Crystal, Symmetry, Theory, Unscreened plasma frequency [eV], Root-mean-square Fermi velocity [×10⁵ m/s], Resistivity–mean free path product (ρλ) [×10⁻¹⁶ Ω m²], Maximum plasma energy ħω_p [eV], Product of resistivity and electron mean free path along the most favourable axis [×10⁻¹⁶ Ω m²]
ScZnSi, P6_3/mmc, r2SCAN, 3.04, 5.60, 30.4, 3.32, 25.2